1. GaSiTe [R-3m]: r²SCAN+rVV10 mean on site force constant (Ga) 146 N/m, mean on site force constant (Si) 192 N/m, mean on site force constant (Te) 121 N/m
2. amorphous HfO2-La2O3-SiO2-Al2O3 (molar ratio 41.6:19.5:28.6:10.4): r²SCAN+rVV10 (remark: a learned potential made the glass) mean Born charge (Al) 2.84 e, mean Born charge (Hf) 4.70 e, mean Born charge (La) 4.09 e, mean Born charge (O) -2.21 e, mean Born charge (Si) 3.33 e